First-principles data

* In4NSbPAs (Cm): PET-OMat-S+D3(BJ) (machine-learned potential) unit cell volume (16 atoms) 404.6 Å³
* LiMgP (P63mc): r²SCANh volume of the unit cell 108.1 Å³, number of formula units Z 2
* rock-salt stannous telluride: PBEsol volume of the unit cell 248.4 Å³, number of formula units Z 4, volume per atom 31.05 Å³
* CH7F5N6O2S (P-1): r²SCAN+D3(BJ) unit cell volume 416.4 Å³, number of atoms in the cell 44
* InGa2Al2N5 (I-4m2): r²SCAN unit-cell volume 234.7 Å³, number of formula units Z 2, volume per atom 11.73 Å³
* Be2Cu4SiGeSe8 (Imm2): PBEsol volume of the unit cell (32 atoms) 629.5 Å³
* Sr3Nb2O7 (P42/mnm): r²SCAN cell volume (Z = 4) 671.0 Å³
* Sr6FeRu2O12 (C2/m): r²SCAN+U volume of the conventional unit cell (42 atoms) 578.8 Å³
* Cs2CdPbBr6 (Fm-3m): PBEsol unit cell volume (40 atoms) 1461 Å³
* Y3Ni2Be2Si4 (Immm): r²SCAN unit cell volume (22 atoms) 356.0 Å³
* GdYB4C4 (P4/m): r²SCAN unit cell volume 103.2 Å³, number of atoms in the cell 10
* TiSiC2 (P63mc): PBE unit-cell volume 94.57 Å³, number of atoms in the cell 8
* PtNiAl (P3m1): PBE volume of the unit cell (3 atoms) 41.30 Å³
* Sr3PbO4 (Fmm2): HSE06 unit cell volume 558.1 Å³, number of atoms in the cell 32
* BaPbHf2O6 (Amm2): LDA unit-cell volume (Z = 2) 278.7 Å³
* Nb5Cu (P4/mmm): r²SCAN cell volume V 101.8 Å³, number of formula units Z 1
* cobalt diphosphide (P21/c): PBEsol cell volume V 151.7 Å³, number of atoms in the cell 12, volume per atom 12.64 Å³
* Sn3Te3Se (P21/m): r²SCAN+rVV10 unit-cell volume (Z = 2) 432.7 Å³, volume per atom 30.91 Å³
* Ti6ON (P-31c): r²SCAN volume of the conventional unit cell (Z = 2) 217.6 Å³
* VMo2Si6 (Fmmm): MACE-MPA-0 (machine-learned potential) unit-cell volume 479.6 Å³, number of formula units Z 4, volume per atom 13.32 Å³
* Cu4Br3Cl (P-43m): LDA cell volume 163.7 Å³, number of formula units Z 1, volume per atom 20.46 Å³
* Y2Pt4PbGa (P-3m1): PBEsol volume of the conventional unit cell 155.8 Å³, number of formula units Z 1, volume per atom 19.48 Å³
* KLiAg2I4 (I222): r²SCAN+rVV10 unit cell volume 543.5 Å³, number of atoms in the cell 16, volume per atom 33.97 Å³
* InGa2PAs2 (P3m1): SevenNet-l3i5 (machine-learned potential) unit cell volume 147.4 Å³, number of formula units Z 1